First-principles data

monoclinic Ga4Sr3Ge4 [C2/m] by r2SCAN → K0 52 GPa